When InGaAlP3 (Cc, #9) is calculated with HSE, the volume of the unit cell (Z = 4) is 529.1 Å³.
We ran rev-vdW-DF2 on PbSiCO (P3m1) and found that its volume of the unit cell is 58.25 Å³ and its number of formula units Z is 1.
When B2 NaCl is calculated with DFT-LDA, the volume of the unit cell (2 atoms) is 38.35 Å³ and the volume per atom is 19.17 Å³.
When Al2CO (Ima2, #46) is calculated with PBE+D3(BJ), the volume of the unit cell (Z = 8) is 363.7 Å³.
When Sr4BrCl7 (Pm, #6) is calculated with r²SCAN, the volume of the unit cell is 372.2 Å³ and the number of formula units Z is 1.
We ran DFT-LDA on AsBi5 (Cm, #8) and found that its volume of the unit cell is 387.4 Å³ and its number of atoms in the cell is 12.
When W2MoMn5B2 (P4/mbm, #127) is calculated with r²SCAN, the volume of the unit cell is 229.6 Å³ and the number of formula units Z is 2.
We ran GGA-PBEsol on Y4AsSb2Se (P2/m, #10) and found that its volume of the unit cell is 207.7 Å³, its number of formula units Z is 1 and its volume per atom is 25.96 Å³.
When Mn2B2Ge (Cmmm, #65) is calculated with GGA-PBEsol, the volume of the unit cell (Z = 2) is 91.36 Å³.
When Li2SrTiO4 (P3_121, #152) is calculated with r²SCAN, the volume of the unit cell (24 atoms) is 295.0 Å³.
When fluorite-type PtAl2 is calculated with DFT-LDA, the volume of the unit cell is 201.9 Å³ and the number of formula units Z is 4.
We ran RPBE on AlAs (Pa-3) and found that its volume of the unit cell (Z = 8) is 354.2 Å³.
When SrTa2O6 (P-31m, #162) is calculated with rMS-RPBEl, the volume of the unit cell is 135.3 Å³ and the number of formula units Z is 1.
We ran HSE on PtCu2Zn3 (P4/mmm, #123) and found that its volume of the unit cell is 80.64 Å³ and its number of formula units Z is 1.
When MgHgS2 (P-4m2, #115) is calculated with DFT-LDA, the volume of the unit cell is 92.63 Å³ and the number of formula units Z is 1.
When YGa2 (P6/mmm, #191) is calculated with DFT-LDA, the volume of the unit cell (3 atoms) is 58.94 Å³ and the volume per atom is 19.64 Å³.
We ran PET-OMat-S (machine-learned potential) on NiGa2Se4 (I-4, #82) and found that its volume of the unit cell (14 atoms) is 337.8 Å³.
When AgIn4 (R-3m) is calculated with MACE-MPA-0 (machine-learned potential), the volume of the unit cell (hexagonal axes, 15 atoms) is 375.2 Å³.
When CeNi (Cmcm) is calculated with GGA-PBEsol, the volume of the unit cell is 152.6 Å³, the number of atoms in the cell is 8 and the volume per atom is 19.07 Å³.
We ran GGA-PBEsol on InSc3O6 (R3, #146) and found that its volume of the unit cell (hexagonal axes) is 356.6 Å³ and its number of formula units Z is 3.
When CrAs2 (P-6m2) is calculated with vdW-DF3-opt1, the volume of the unit cell is 51.19 Å³ and the number of atoms in the cell is 3.
We ran HSE on Al2In2PAsSb2 (Fmm2, #42) and found that its volume of the unit cell is 893.0 Å³ and its number of atoms in the cell is 32.
We ran GGA-PBEsol on HfTi3O8 (I-42m, #121) and found that its volume of the unit cell is 240.5 Å³, its number of formula units Z is 2 and its volume per atom is 10.02 Å³.
We ran GGA-PBE on 1T-PtTe2 and found that its volume of the unit cell (Z = 1) is 80.17 Å³.
When BaHfSe3 (Pnma) is calculated with r2SCAN+rVV10, the volume of the unit cell (20 atoms) is 541.4 Å³.
We ran r2SCAN+rVV10 on TlAgPuCl6 (P-31c, #163) and found that its volume of the unit cell is 550.3 Å³, its number of formula units Z is 2 and its volume per atom is 30.57 Å³.
We ran r2SCAN+U+rVV10 on CoWO3(SeO4) (Pmmn, #59) and found that its volume of the unit cell is 514.4 Å³ and its number of formula units Z is 4.
We ran PET-OMat-S (machine-learned potential) on Mg2SiGeAs4 (I-4, #82) and found that its volume of the unit cell is 397.6 Å³, its number of formula units Z is 2 and its volume per atom is 24.85 Å³.
We ran r²SCAN on Al4N3P (P-43m, #215) and found that its volume of the unit cell (8 atoms) is 100.8 Å³ and its volume per atom is 12.60 Å³.
We ran PBE+D3(BJ) on TaSnSe4 (P2/m, #10) and found that its volume of the unit cell is 145.3 Å³ and its number of atoms in the cell is 6.
We ran r²SCAN on HfPtSi (Pnma, #62) and found that its volume of the unit cell is 191.6 Å³ and its number of formula units Z is 4.
When Sr4BiTeSBr (I-4m2, #119) is calculated with HSE, the volume of the unit cell is 557.2 Å³, the number of atoms in the cell is 16 and the volume per atom is 34.82 Å³.